CsRb2InCl6 (P21/c, #14) by r²SCAN+rVV10 → electric field gradient Vzz at Cs 5.51 ×10²¹ V/m², cesium electric field gradient (EFG) asymmetry parameter 0.95, Cs quadrupolar coupling constant CQ (absolute value) 0.457 MHz, highest zero-field quadrupole resonance frequency of the Cs nuclei 0.088 MHz, electric field gradient Vzz at Rb 3.09 ×10²¹ V/m², rubidium electric field gradient (EFG) asymmetry parameter 0.49
LiAgAl2Se3Te (P1) by DFT-PBEsol → shear sound speed (polycrystalline) 1.961 km s⁻¹, Debye temperature derived from elastic moduli 224.4 K
rhombohedral BaBiO3, +1.6% uniaxial deformation along [0001] by PET-OMat-S (machine-learned potential) → minimum optical phonon frequency ω_min at the Γ point (imaginary modes negative) -64.03 cm^-1
LaCeCu2Ge2 (P-3m1, #164) by DFT-r2SCAN → electric field gradient Vzz at La -3.33 ×10²¹ V/m², lanthanum electric field gradient (EFG) asymmetry parameter 0.00, La quadrupolar coupling constant CQ (absolute value) 16.6 MHz, highest zero-field quadrupole resonance frequency of the La nuclei 3.55 MHz, electric field gradient Vzz at Cu 8.52 ×10²¹ V/m², copper electric field gradient (EFG) asymmetry parameter 0.00
AgCd2GaSe4 (I-42m, #121), Ag on the Cd site (AgCd) by r²SCAN+rVV10 with HSE06 band edges → (0/-) CTL above the VBM 0.51 eV, (0/-) CTL below the CBM 0.93 eV
C12H24S4 (P21, #4) by r²SCAN+rVV10 shifted to the HSE06 gap → zero-frequency electronic refractive index 1.71, high-frequency dielectric constant ε∞ 2.91, real part of the complex refractive index at 589 nm 1.73, birefringence in the long-wavelength limit 0.054, 589 nm birefringence 0.057, Abbe number Vd 47
hexagonal rhenium(10-10)/monoclinic zinc metasilicate (100) stack by r²SCAN+rVV10 (remark: this method failed a lab check: work of separation) → ideal work of separation (W_sep) 1.60 J/m²
CuAlTeS (Cc) by DFT-r2SCAN (remark: signs depend on the cell's orientation) → lattice contribution to the linear electro-optic coefficient r53 0.40 pm/V, lattice contribution to the linear electro-optic coefficient r42 -0.56 pm/V, lattice contribution to the linear electro-optic coefficient r51 0.56 pm/V, lattice contribution to the linear electro-optic coefficient r31 -0.20 pm/V
Ho2GeBr2 (R-3m, #166) by HSE06+D3 → heat of formation -1.64 eV atom⁻¹
Na3AlCr2S6 (C2/m, #12) by r²SCAN shifted to the HSE06 gap → zero-frequency electronic refractive index 2.45, high-frequency dielectric constant ε∞ 6.02, real part of the complex refractive index at 589 nm 2.65, birefringence in the long-wavelength limit 0.216, 589 nm birefringence 0.305, Abbe number Vd 7.9
LuPO4 (I41/amd), on the lattice of LuSbO4 by DFT-r2SCAN → lowest photon energy hν with α ≥ 10 μm⁻¹ 5.901 eV, reflectance (589 nm) 8.260 %, real part of the complex refractive index at 589 nm 1.807, absorption index k at 589 nm 0.000, real part of the complex refractive index at 193 nm 2.386, absorption index k at 193 nm 0.542
SrPt4Ga2Al (R-3m, #166), Na on the Sr site (NaSr), 1 of 4 replaced by mBEEF (remark: doubtful: it includes the strain energy of another functional's geometry) → substitution energy E_sub 1.86 eV
C7H13O8N (P1, #1) by r²SCAN+rVV10 → elastic constant C44 13.8 GPa, elastic constant C55 5.6 GPa, elastic constant C66 20.3 GPa, elastic constant C14 5.0 GPa, elastic constant C15 -1.0 GPa, elastic constant C16 -11.3 GPa
Si-wadeite (K2Si4O9) by DFT-r2SCAN → formation energy relative to the convex hull 0.0 meV atom⁻¹, cohesive energy (E_coh) 5.92 eV atom⁻¹, density ρ 3.08 g/cm3; vs experiment: K2Si4O9 (phase not stated): density 2.335 g/cm³
In2BiTe (Cmcm, #63) by DFT-HSE06 → theoretical band gap including spin-orbit coupling 0.00 eV
Sr4CaS5 (I4/mmm, #139) by DFT-PBEsol → c13 19.13 GPa, c33 125.6 GPa, c44 27.13 GPa, Poisson's ratio (Voigt–Reuss–Hill average) 0.232, longitudinal sound speed in the polycrystalline material 5.372 km s⁻¹, shear sound speed (polycrystalline) 3.174 km s⁻¹
InGaB2P3Sb (Cm, #8), using the InGaB2As3Sb cell parameters by DFT-r2SCAN (remark: without LO-TO splitting) → highest phonon wavenumber at q = 0 (without LO–TO splitting) 615 cm^-1
CaAc2CoO6 (P21/c, #14) by r²SCAN+U shifted to the HSE06 gap → E_onset (direct absorption, α = 1/μm) 3.24 eV, theoretical excess of the optical onset over the energy gap 0.10 eV, E_onset (direct absorption, α = 10/μm) 3.64 eV, optical absorption coefficient for vertical transitions at a wavelength of 589 nm 0.00 per μm, limiting efficiency of a 0.5-micrometre-thick solar cell based on the direct absorption spectrum 2.6 %
FeCo2 (P2/m, #10) by DFT-r2SCAN → net spin moment 2.21 μB/atom
glassy In2O3-ZnO-SnO2 (molar ratio 53.8:30.8:15.4) by r²SCAN+rVV10 (remark: a learned potential made the glass) → harmonic specific heat at 100 K 0.173 kJ/(kg K), harmonic specific heat at 150 K 0.250 kJ/(kg K), harmonic specific heat at 200 K 0.307 kJ/(kg K), harmonic specific heat at 250 K 0.349 kJ/(kg K), harmonic specific heat at room temperature 0.378 kJ/(kg K), harmonic specific heat at 400 K 0.414 kJ/(kg K)
Ta3Nb3Sb2 (Pmm2) by DFT-r2SCAN → mean atoms-in-molecules (AIM) charge on Ta 0.30 e, mean atoms-in-molecules (AIM) charge on Nb 0.43 e, mean atoms-in-molecules (AIM) charge on Sb -1.10 e
MgZnSe2 (Cm, #8), Zn on the Se site (ZnSe), 2a position with (x, y, z) = (0.93, 0, 0.32) by DD-RSH-CAM (remark: further charges may be stable) → (2+/+) CTL above the VBM 2.15 eV, (2+/+) CTL below the CBM 1.63 eV, (+/0) CTL above the VBM 2.33 eV, (+/0) CTL below the CBM 1.44 eV, (0/-) CTL above the VBM 3.30 eV, (0/-) CTL below the CBM 0.48 eV
CsLaBeSe3 (Cmcm, #63) by r²SCAN+rVV10 → V/N 31.4 Å^3/atom
Ir2HfSi (Cmcm, #63) by DFT-r2SCAN → net spin moment 0.00 μB/atom
RaCl2·2H2O (P21/c, #14) by DFT-r2SCAN → electric field gradient Vzz at Ra -11.6 ×10²¹ V/m², radium electric field gradient (EFG) asymmetry parameter 0.89
NaLi2CoH6 (P-3m1, #164) by DFT-r2SCAN → heat of formation -0.33 eV atom⁻¹
SrCaBi2O6 (R3), -0.75% biaxial strain in the (10-10) plane by DFT-PBEsol → minimum optical phonon frequency ω_min at the Γ point (imaginary modes negative) 93.67 cm^-1, ε∞ (isotropic average) 5.136, direction-averaged n(0) 2.266
Mg5RhIr2 (Pbam) by DFT-r2SCAN → R at λ = 450 nm 52 %, R at λ = 550 nm 59 %, R at λ = 633 nm 61 %, R at λ = 650 nm 61 %
GdBiO3 (R-3) by DFT-r2SCAN → bulk elastic modulus 75 GPa
monoclinic CsH2PO4 (P21/m, #11) by PBE0 → theoretical minimum direct band gap 7.79 eV
SrAu2Al2 (P4/nmm) by DFT-r2SCAN → theoretical band gap Eg 0.00 eV
In2Al5P3As4 (R3m, #160), under an applied pressure of 3 GPa by DFT-HSE06 → theoretical band gap Eg 1.37 eV